With r2SCAN meta-GGA, we obtain for tetragonal MnFeAl (space group P4/nmm) (remark: other calculations of this phase find no net moment) a total spin moment of 5.78 μB/formula unit. Calculations on monoclinic VSb₄ (space group C2/c) with r2SCAN meta-GGA (remark: doubtful: it relaxed to a cell whose proportions differ from the given one's by over 8%; another spin order may be lower) yield a total spin moment of 2.88 μB/formula unit. With GGA-PBEsol, we obtain for FeMo4S8 (space group P3m1) a total spin moment of 0.00 μB/formula unit. Calculations on monoclinic Ga₂Te₃ (space group Cc) with HSE06 hybrid DFT yield a total spin moment of 0.00 μB/formula unit. Calculations on tetragonal Ta₄NbC₄ (space group I4/m) with r2SCAN meta-GGA yield a total spin moment of 0.00 μB/formula unit. With WC, we obtain for gamma′-Ni₃Al a total spin moment of 0.71 μB/formula unit. Calculations on tetragonal W₅Si₂ (space group P4/nmm) with r2SCAN meta-GGA yield a total spin moment of 0.00 μB/formula unit. Calculations on In3PTe3 (space group Pmn21) with r2SCAN meta-GGA yield a total spin moment of 0.00 μB/formula unit. Calculations on CrMoNi6 (space group Pmm2) with SCAN (remark: another spin order may be lower) yield a total spin moment of 2.63 μB/formula unit. Calculations on trigonal Ca₁₈ScGa₁₇Se₁₈S₂₇ (space group P3m1) with vdW-DF-cx yield a total spin moment of 0.00 μB/formula unit. Calculations on trigonal Rb₂NaCrI₆ (space group P3̄m1) with r²SCAN0 (remark: other calculations of this phase find no net moment) yield a total spin moment of 3.0 μB/formula unit. With r²SCANh, we obtain for orthorhombic KTbZnTe₃ (space group Cmcm) (remark: 4f moments left out) a total spin moment of 0.00 μB/formula unit. With r²SCAN+rVV10, we obtain for Nd4HgTe3 (space group Cmmm) (remark: 4f moments left out) a total spin moment of 0.00 μB/formula unit. With r2SCAN meta-GGA, we obtain for monoclinic KBa₂NbO₄(O₂) (space group C2/c) a total spin moment of 0.00 μB/formula unit. Calculations on cubic Co₃NiFe₈ (space group Pm3̄m) with GGA-PBE (remark: another spin order may be lower) yield a total spin moment of 27.59 μB/formula unit. Calculations on cubic ScPt₄Cd (space group F4̄3m) with r2SCAN meta-GGA yield a total spin moment of 0.00 μB/formula unit. With r2SCAN meta-GGA, we obtain for rhombohedral Fe₆Co₂Al (space group R3̄) a total spin moment of 19.02 μB/formula unit. With r²SCAN+U+rVV10, we obtain for MgMn5I12 (space group C2/m) a total spin moment of 5.00 μB/formula unit. With HSE06 hybrid DFT, we obtain for trigonal CeCdN₂ (space group P3m1) a total spin moment of 0.00 μB/formula unit. With r²SCAN+rVV10, we obtain for hexagonal Ba₃CN₃ (space group P6₃/m) a total spin moment of 0.00 μB/formula unit. Calculations on rhombohedral Ba₂HgO₃ (space group R3̄m) with r2SCAN meta-GGA yield a total spin moment of 0.00 μB/formula unit. With r2SCAN meta-GGA, we obtain for Ru2B3 (space group P63/mmc) a total spin moment of 0.00 μB/formula unit. Calculations on tetragonal Li₄MnOF₄ (space group P4/nmm) with r²SCAN+U yield a total spin moment of 0.00 μB/formula unit. Calculations on cubic double perovskite CoPb₂TeO₆ with GGA-PBEsol (remark: not the ground state) yield a total spin moment of 3.05 μB/formula unit. With optB86b-vdW, we obtain for rhombohedral Ba(IO₃)₂ (space group R3) a total spin moment of 0.00 μB/formula unit. Calculations on orthorhombic KBiF₆ (space group Pmn2₁) with r²SCAN+rVV10 yield a total spin moment of 0.00 μB/formula unit. With GGA-PBEsol, we obtain for tetragonal AcBeSi (space group I4₁md) a total spin moment of 0.00 μB/formula unit. With r²SCAN+rVV10, we obtain for CsAuS3 (space group P21/c) a total spin moment of 0.00 μB/formula unit. Calculations on CuZnGeO4 (space group P4122) with r²SCANh yield a total spin moment of 0.00 μB/formula unit. With r2SCAN meta-GGA, we obtain for orthorhombic CuPdO₂ (space group Pmmm) a total spin moment of 0.00 μB/formula unit. With r2SCAN meta-GGA, we obtain for cubic LuHO (space group F4̄3m) a total spin moment of 0.00 μB/formula unit. Calculations on tetragonal Zn₃In₂N₄ (space group I4/mmm) with r2SCAN meta-GGA yield a total spin moment of 0.00 μB/formula unit.